Computed values

- Nb1 S1 V2 (Cmcm): r2SCAN meta-GGA principal component of the electric field gradient at the niobium site 6.60 ×10²¹ V/m², η of the EFG at Nb 0.06, absolute value of eQV_zz/h at the niobium nucleus 51.1 MHz, highest nuclear quadrupole resonance frequency of niobium 8.51 MHz, principal component of the electric field gradient at the vanadium site -2.38 ×10²¹ V/m², η of the EFG at V 0.09